1. HgZn2Be2S5 (Cmc2_1), P_S center: r2SCAN+rVV10, against HSE06's band edges min(E_T − E_V, E_C − E_T) for the deepest defect level 0.85 eV, donor CTL below the CB minimum 2.88 eV, acceptor level above the VBM 0.85 eV, classical capture barrier 3.71 eV, acceptor-related emission peak energy 2.20 eV
2. Ag2SiSe3 (Cmc2_1), As_Se center: r2SCAN+rVV10, against HSE06's band edges min(E_T − E_V, E_C − E_T) for the deepest defect level 0.63 eV, acceptor level above the VBM 0.63 eV, classical capture barrier 1.19 eV, acceptor-related emission peak energy 0.74 eV
3. RbErZnSe3 (Cmcm), Cu_Zn center: r2SCAN+rVV10, against HSE06's band edges (remark: 4f levels left out) min(E_T − E_V, E_C − E_T) for the deepest defect level 1.02 eV, dopant acceptor ionization energy E_A − E_V 1.02 eV